{"formula": "LaScRhSi2", "sg": "#119", "xc": "r2SCAN", "5d-projected local density of states at the Fermi level per eV per lanthanum atom": 0.52, "4f-projected local density of states at the Fermi level per eV per lanthanum atom": 0.086, "3d-projected local density of states at the Fermi level per eV per scandium atom": 0.69, "4d-projected local density of states at the Fermi level per eV per rhodium atom": 0.42, "3p-projected local density of states at the Fermi level per eV per silicon atom": 0.35}
{"formula": "TlCl2Br", "sg": "#8", "case": "nanosheet, 2 ML", "xc": "HSE06+D3", "theoretical lowest direct band-gap energy E_dir [eV]": 2.991}
{"formula": "Al(111) on top of Sn-terminated SrSnO3(010)", "xc": "r2SCAN+rVV10", "remark": "this method failed its lab check", "work of separation [J m-2]": 2.05, "interfacial work of adhesion (bounded above by 2γ of the metal) [J m-2]": 2.05, "contact angle (CA) [°]": 6}
{"formula": "VCoRhCu", "sg": "F-43m", "xc": "r2SCAN", "3d-projected local density of states at the Fermi level per eV per vanadium atom": 0.57, "3d-projected local density of states at the Fermi level per eV per cobalt atom": 0.46, "4d-projected local density of states at the Fermi level per eV per rhodium atom": 0.29, "3d-projected local density of states at the Fermi level per eV per copper atom": 0.13}
{"formula": "RbInSnBr6", "sg": "#149", "xc": "r2SCAN", "remark": "without LO-TO splitting", "maximum zone-center phonon frequency (no LO-TO splitting) [cm-1]": 177}
{"formula": "Rh4Co", "sg": "#12", "xc": "SevenNet-l3i5 (machine-learned potential)", "cell volume per atom [Å3/atom]": 13.6}
{"formula": "calcium tungstate (CaWO4)", "sg": "#13", "case": "(001) surface plane, outermost layer O, subsurface O", "xc": "r2SCAN", "surface formation energy [J m-2]": 0.64}
{"formula": "Ba5Nb3TaO15", "sg": "P-3m1", "case": "random alloy", "xc": "r2SCAN", "avg. NN spacing (Nb–O) [Å]": 1.96, "avg. NN spacing (Ta–O) [Å]": 1.96}
{"formula": "RbBBr4", "sg": "#31", "xc": "r2SCAN+rVV10 shifted to the HSE06 gap", "index of refraction for a-polarized light (589 nm)": 1.74, "refractive index for 589 nm light polarised parallel to the b-axis": 1.75, "index of refraction for c-polarized light (589 nm)": 1.76}
{"formula": "LiPaTiSe4", "sg": "#74", "xc": "r2SCAN+rVV10", "net magnetic moment μ [μB/atom]": 0.29}
{"formula": "KMnCr2O8", "sg": "#2", "xc": "HSE06", "size of the largest magnetic moment inside any manganese atomic sphere [μB]": 3.27}
{"formula": "Ba2EuReO6(111) slab", "sg": "#225", "case": "outermost layer half a plane of Eu, subsurface Ba", "xc": "r2SCAN", "outward relaxation of surface Eu atoms relative to the slab center [Å]": -0.05}
{"formula": "Rb2ZnGeS4", "sg": "#121", "case": "at the lattice parameters of Rb2ZnGeSe4", "xc": "PET-OMAD-S (machine-learned potential)", "remark": "without LO-TO splitting", "maximum zone-center phonon frequency (no LO-TO splitting) [cm-1]": 365}
{"formula": "Rb2PtNp3O12", "sg": "R-3m", "xc": "r2SCAN+U", "distance to the convex hull [meV/atom]": 39, "ρ [g/cc]": 6.75}
{"formula": "Ag3Cl3F", "sg": "#63", "xc": "HSE06", "size of the largest magnetic moment inside any silver atomic sphere [μB]": 0.13}
{"formula": "amorphous Ca–O–Al–Si (10.3 at.% Ca, 62.1 at.% O, 6.9 at.% Al and 20.7 at.% Si)", "xc": "r2SCAN+rVV10", "remark": "a learned potential made the glass; this method failed its lab check; its conductivities tend to be low", "κAF(100 K) [W/m·K]": 0.449, "κAF(150 K) [W/m·K]": 0.618, "κAF(200 K) [W/m·K]": 0.732, "κAF(250 K) [W/m·K]": 0.813, "κAF(400 K) [W/m·K]": 0.950, "κAF(500 K) [W/m·K]": 0.998}
{"formula": "TaNbCSe2", "sg": "#156", "xc": "r2SCAN+rVV10", "tantalum electric field gradient (Vzz) [×10²¹ V/m²]": -6.74, "EFG asymmetry parameter η at the Ta site": 0.00, "magnitude of the Ta quadrupole coupling constant [MHz]": 516, "maximum tantalum nuclear quadrupole resonance (NQR) frequency [MHz]": 111, "niobium electric field gradient (Vzz) [×10²¹ V/m²]": -2.77, "EFG asymmetry parameter η at the Nb site": 0.00}
{"formula": "Rb2VBr6", "sg": "Immm", "xc": "r2SCAN+U+rVV10", "300 K effective density of valence-band states NV [per cm³]": 1.2e+20, "valence-band separation Ev1 − Ev2 within the VBM spin channel [eV]": 0.00, "absolute VBM↑–VBM↓ separation [eV]": 0.02}
{"formula": "SrNb2O6", "sg": "C2/m", "case": "electrons", "xc": "HSE06 with spin–orbit coupling", "thermoelectric power (TEP) at 300 K with doping of 1e+18 per cubic centimetre [μV K⁻¹]": -558, "thermoelectric power (TEP) at 300 K with doping of 1e+19 per cubic centimetre [μV K⁻¹]": -361, "thermoelectric power (TEP) at 300 K with doping of 1e+20 per cubic centimetre [μV K⁻¹]": -175, "thermoelectric power (TEP) at 300 K with doping of 1e+21 per cubic centimetre [μV K⁻¹]": -56}
{"formula": "CrMn4Co10Si5", "sg": "#166", "xc": "r2SCAN", "Drude plasma frequency [eV]": 3.02, "root mean square (RMS) electron velocity on the Fermi surface [×10⁵ m/s]": 3.84, "interconnect figure of merit ρλ [×10⁻¹⁶ Ω m²]": 22.3, "ωp,min [eV]": 2.10, "highest plasma frequency ωp in any direction [eV]": 3.39, "electrical resistivity times electron mean free path (ρ·λ) for transport along the best axis [×10⁻¹⁶ Ω m²]": 17.9}
{"formula": "C13H14N4O3S", "sg": "#2", "xc": "r2SCAN+rVV10", "electron effective mass me* (4° off the b-axis) [m_e]": 1.4, "electron effective mass at 4° from the normal to the ab plane [m_e]": 14, "effective electron mass at 5° to the a* axis [m_e]": 22}
{"formula": "Li3Sr2USe6", "sg": "#12", "xc": "r2SCAN+rVV10", "magnitude of the U spin magnetic moment with spin-orbit coupling [μB]": 1.23}
{"formula": "chalcopyrite CuBSe2", "sg": "I-42d", "xc": "TASK", "strong-absorption onset (α = 10 μm⁻¹) [eV]": 3.084, "optical reflectance for 589 nm light [%]": 25.27, "index of refraction n for 589 nm light": 3.022, "extinction coefficient k at 589 nm": 0.000, "index of refraction n for 193 nm light": 2.648, "extinction coefficient k at 193 nm": 1.405}
{"formula": "Ag2CdSiTe4", "sg": "#121", "case": "neutral missing tellurium atom, Te-rich limit", "xc": "r2SCAN+rVV10", "defect formation energy without geometry optimisation [eV]": 3.07, "ΔM_tot [μB]": 0.0}